L12 Pd₃Pb | r²SCAN | ρ_calc 12.96 g/cm3 | decomposition energy (negative if stable) -64 meV atom⁻¹ | atomization energy per atom 4.10 eV/atom | DOS at the Fermi level 0.17 per eV per atom [expt.: density = 13.32 g/cm³ (synthetic)]
glassy Ta₁₈.₇Y₈.₅Hf₂.₂Zr₂.₂O₆₈.₄ | r2SCAN+rVV10 (remark: a learned potential made the glass) | volumetric mass density 7.473 g/cm3 | E 109.490 GPa | average cation coordination 6.300 | mean bond length ⟨d⟩ 2.111 Å | formation energy -3.347 eV/atom
glassy Al–Si–B–O–N (14.9 at.% Al, 13.6 at.% Si, 11.6 at.% B, 45.5 at.% O and 14.4 at.% N) | r2SCAN+rVV10 (remark: a learned potential made the glass) | volumetric mass density 2.600 g/cm3 | E 116 GPa | average cation coordination 3.83 | mean bond length ⟨d⟩ 1.671 Å | formation energy -2.43 eV/atom
Sr₄LaBiTe₄ (No. 87) | r²SCAN | ρ_calc 5.34 g/cm3 | decomposition energy (negative if stable) 38 meV atom⁻¹ | atomization energy per atom 4.11 eV/atom
Ba₃LaTl₂Pb₆ (No. 164) | vdW-DF-cx | ρ_calc 8.84 g/cm3 | decomposition energy (negative if stable) 58 meV atom⁻¹ | DOS at the Fermi level 0.312 per eV per atom
CaMg2NAs (P4/mmm) | HSE | ρ_calc 3.463 g/cm3 | mean nearest-neighbour (NN) spacing 2.344 Å | length of lattice vector a 4.234 Å | unit-cell edge length c 4.751 Å | mean bond length between the As site and its 12 nearest neighbours 3.119 Å
MnAuSi₂ (No. 129) | r²SCAN | ρ_calc 9.75 g/cm3 | decomposition energy (negative if stable) 73 meV atom⁻¹ | atomization energy per atom 4.13 eV/atom | DOS at the Fermi level 0.22 per eV per atom
Zr₇RhInAl (No. 99) | r²SCAN | ρ_calc 6.88 g/cm3 | decomposition energy (negative if stable) 75 meV atom⁻¹ | atomization energy per atom 5.46 eV/atom | DOS at the Fermi level 0.79 per eV per atom
SrWO₄ (No. 36) | r²SCAN | ρ_calc 6.89 g/cm3 [expt.: SrWO4 (scheelite, I41/a): density = 6.354 g/cm³]
glassy SiO<sub>2</sub>–TiO<sub>2</sub> (90 mol% SiO<sub>2</sub>, 10 mol% TiO<sub>2</sub>) | a learned potential | volumetric mass density 2.229 g/cm3 | atomic density (N) 64.882 atoms/nm³ | mean coordination of the cations 4.015
DyCu₂Si₂ (No. 129) | r²SCAN | ρ_calc 7.42 g/cm3 | decomposition energy (negative if stable) 74 meV atom⁻¹ | DOS at the Fermi level 0.33 per eV per atom
Nb₃In₆Si (No. 12) | r²SCAN | ρ_calc 7.19 g/cm3 | decomposition energy (negative if stable) 91 meV atom⁻¹ | atomization energy per atom 4.01 eV/atom | DOS at the Fermi level 0.51 per eV per atom
Ag2Bi2O3 (P1) | r2SCAN+rVV10 | ρ_calc 9.16 g/cm3 | decomposition energy (negative if stable) 77 meV atom⁻¹ | atomization energy per atom 3.74 eV/atom
glassy Zn₆.₄Ge₁.₈Te₂₇.₃O₆₄.₅ | r2SCAN+rVV10 (remark: a learned potential made the glass) | density d 5.45 g/cm3
glassy Si–B–Al–Zr–O–N (11.3 at.% Si, 10.9 at.% B, 10.5 at.% Al, 6.2 at.% Zr, 49.5 at.% O and 11.6 at.% N) | r2SCAN+rVV10 (remark: a learned potential made the glass) | volumetric mass density 3.005 g/cm3 | E 91.837 GPa | average cation coordination 4.038 | mean bond length ⟨d⟩ 1.755 Å | formation energy -2.605 eV/atom
BiMnHfO₅ (No. 55) | r2SCAN+U | ρ_calc 8.25 g/cm3 | decomposition energy (negative if stable) 80 meV atom⁻¹
K2Nb3SbO11 (C2/c) | r²SCAN | ρ_calc 5.13 g/cm3 | decomposition energy (negative if stable) -17 meV atom⁻¹ | atomization energy per atom 5.78 eV/atom
ZrAgIn₂ (No. 123) | r²SCAN | ρ_calc 8.57 g/cm3 | decomposition energy (negative if stable) -13 meV atom⁻¹ | atomization energy per atom 3.66 eV/atom | DOS at the Fermi level 0.35 per eV per atom
Al₇PBi₂Sb₄ (No. 160) | r²SCAN | ρ_calc 4.623 g/cm3 | mean nearest-neighbour (NN) spacing 2.624 Å | length of lattice vector a 4.337 Å | unit-cell edge length c 74.41 Å | mean bond length between the Bi site and its 4 nearest neighbours 2.706 Å
AuV₂S₄ (No. 8) | r2SCAN+rVV10 | ρ_calc 5.98 g/cm3 | decomposition energy (negative if stable) 95 meV atom⁻¹ | atomization energy per atom 4.56 eV/atom | DOS at the Fermi level 0.31 per eV per atom
NaTi₂TaN₄ (No. 160) | r²SCAN | ρ_calc 6.94 g/cm3 | atomization energy per atom 6.14 eV/atom | DOS at the Fermi level 0.187 per eV per atom
Ti₂VPt (No. 123) | r²SCAN | ρ_calc 9.367 g/cm3 | mean nearest-neighbour (NN) spacing 2.686 Å | length of lattice vector a 3.118 Å | unit-cell edge length c 6.233 Å | mean bond length between the Ti site and its 14 nearest neighbours 2.879 Å
glassy In₃₀.₄Ga₆.₇Sn₂.₄O₆₀.₅ | r2SCAN+rVV10 (remark: a learned potential made the glass) | volumetric mass density 6.705 g/cm3 | E 114.423 GPa | average cation coordination 5.575 | mean bond length ⟨d⟩ 2.125 Å | formation energy -1.825 eV/atom
IrVO₅ (No. 62) | r2SCAN+U | ρ_calc 5.72 g/cm3 | decomposition energy (negative if stable) 55 meV atom⁻¹ | DOS at the Fermi level 0.27 per eV per atom